CuSnZr2 (space group P4/mmm, No. 123) by SevenNet-l3i5 (machine-learned potential) → stiffness matrix element C44 62.90 GPa, νH 0.352, longitudinal sound velocity vl (polycrystalline) 4.459 km s⁻¹, transverse sound velocity vt of the polycrystalline aggregate 2.128 km s⁻¹, θD from elastic constants 263.1 K
Al4Mo3 (space group I4/mmm, No. 139) by PET-OMat-S (machine-learned potential) → stiffness matrix element C44 105.8 GPa, νH 0.317
Ga2OTi6 (space group P-3m1, No. 164) by HISS (remark: doubtful: the cell is unstable against strain in DFT) → stiffness matrix element C44 92.28 GPa, νH 0.262, longitudinal sound velocity vl (polycrystalline) 6.979 km s⁻¹, transverse sound velocity vt of the polycrystalline aggregate 3.966 km s⁻¹, θD from elastic constants 539.0 K
CdPb2S3 (space group I4/mmm, No. 139) by SevenNet-0 (machine-learned potential) → stiffness matrix element C44 9.16 GPa, νH 0.306, longitudinal sound velocity vl (polycrystalline) 3.101 km s⁻¹, transverse sound velocity vt of the polycrystalline aggregate 1.640 km s⁻¹, θD from elastic constants 185.6 K
Al3Ti2 (space group P4/m, No. 83) by PET-MAD-S 1.6 (machine-learned potential) → stiffness matrix element C44 98.83 GPa, νH 0.203, longitudinal sound velocity vl (polycrystalline) 7.484 km s⁻¹, transverse sound velocity vt of the polycrystalline aggregate 4.567 km s⁻¹, θD from elastic constants 597.4 K
AlHf2Pt2Sb (space group I-42d, No. 122) by PET-OMAD-S (machine-learned potential) → stiffness matrix element C44 74.84 GPa, νH 0.298, longitudinal sound velocity vl (polycrystalline) 4.378 km s⁻¹, transverse sound velocity vt of the polycrystalline aggregate 2.349 km s⁻¹, θD from elastic constants 287.0 K
Hf2TiNb3C2 (space group P3m1) by PET-OMat-S (machine-learned potential) → stiffness matrix element C44 24.79 GPa, νH 0.447
PtTa7 (space group I4/mmm, No. 139) by MACE-MPA-0 (machine-learned potential) → stiffness matrix element C44 76.86 GPa, νH 0.378, longitudinal sound velocity vl (polycrystalline) 4.385 km s⁻¹, transverse sound velocity vt of the polycrystalline aggregate 1.942 km s⁻¹, θD from elastic constants 250.0 K